Calculated properties

When tetragonal SnRaLiNaSe4 (I-4, tetragonal) (-2.4% biaxial strain in the (001) plane, other dimensions held) is calculated with HSE06, the mean distance to the nearest neighbour is 2.664 Å, the shortest distance from Ra to its first shell of neighbours is 3.374 Å and the longest distance from Ra to its first shell of neighbours is 3.533 Å.
We ran r2SCAN on rhombohedral InCdAsS (R3m, rhombohedral) (on the lattice of CdInPS) and found that its mean distance to the nearest neighbour is 2.530 Å and its mean distance from the As site to its 4 nearest neighbours is 2.562 Å.
When ZnAu2Sn (Fm-3m) (on the lattice of MgAu2Sn) is calculated with r2SCAN, the mean distance to the nearest neighbour is 2.931 Å and the mean distance from the Zn site to its 8 nearest neighbours is 2.931 Å.
When a (010)-oriented surface of orthorhombic MoW4Nb (Amm2, orthorhombic) (7.9 Å film) is calculated with r2SCAN, the mean distance to the nearest neighbour is 2.552 Å, the distance between the film's outermost nuclei is 6.369 Å and the shortest distance between two atoms is 2.445 Å.
We ran PBEsol on the (010) surface of MnFe4Ni (Amm2) (4.2 Å film) (remark: doubtful) and found that its mean distance to the nearest neighbour is 2.353 Å, its distance between the film's outermost nuclei is 3.211 Å and its shortest distance between two atoms is 2.280 Å.
We ran PBEsol on a (110)-oriented surface of cubic Mn2WSi (Fm-3m, cubic) (8.1 Å film) and found that its mean distance to the nearest neighbour is 2.442 Å, its distance between the film's outermost nuclei is 6.242 Å and its shortest distance between two atoms is 2.414 Å.
We ran r2SCAN on a (110)-oriented surface of tetragonal CuPdSc2 (P4/mmm, tetragonal) (6.9 Å film) and found that its mean distance to the nearest neighbour is 2.737 Å, its distance between the film's outermost nuclei is 4.617 Å and its shortest distance between two atoms is 2.634 Å.
When tetragonal AuCuBa2O4 (P4/mmm, tetragonal) (-3% biaxial strain in the (100) plane, other dimensions held) is calculated with PBEsol, the mean distance to the nearest neighbour is 2.102 Å, the shortest distance from Cu to its first shell of neighbours is 1.843 Å and the longest distance from Cu to its first shell of neighbours is 1.900 Å.